La₂Al₂SeS₃ in Pm by r²SCAN → unit-cell volume 179.2 Å³, number of formula units Z 1, volume per atom 22.40 Å³
Hf₄Al₂CN in P3̄m1 by DFT-LDA → unit-cell volume (8 atoms) 123.8 Å³
Zr2Nb2Ge3 in C2/m by GGA-PBEsol → unit-cell volume (Z = 2) 251.7 Å³
InBiO4 in Cmmm by HSE → unit-cell volume (Z = 2) 158.8 Å³, volume per atom 13.23 Å³
Ti₄Ta₇C₇F₂ in P3m1 by r2SCAN+rVV10 → unit-cell volume 241.8 Å³, number of atoms in the cell 20
SrCuSe2 in P4/mmm by SevenNet-0 (machine-learned potential) → unit-cell volume (4 atoms) 101.9 Å³
vaterite calcium carbonate (Ama2 model) by r²SCAN → unit-cell volume 246.2 Å³, number of atoms in the cell 20, volume per atom 12.31 Å³
Hf2ZnNi3Al2 in P-4m2 by HSE → unit-cell volume (Z = 1) 115.1 Å³
KRh₂As₂ in I4/mmm by r2SCAN+rVV10 → unit-cell volume 209.4 Å³, number of atoms in the cell 10
BaSrHgSb₂ in Cmc2₁ by r2SCAN+rVV10 → unit-cell volume (20 atoms) 694.0 Å³
CdBe₄SSe₄ in I4̄m2 by HSE → unit-cell volume (20 atoms) 369.0 Å³
cerium oxyselenide in P3̄m1 by LDA+U → unit-cell volume (Z = 1) 96.05 Å³
SrIrAl₄Si₂ in P4/mmm by GGA-PBEsol → unit-cell volume (Z = 1) 146.1 Å³
pseudobrookite Sc₂TiO₅ by HSE → unit-cell volume 397.2 Å³, number of atoms in the cell 32, volume per atom 12.41 Å³
SrV₄O₉ in P4/n by HSE → unit-cell volume (Z = 2) 380.5 Å³
AsAgSe₂ in R3̄m by PET-OMat-S (machine-learned potential) → unit-cell volume (hexagonal axes) 262.0 Å³, number of atoms in the cell 12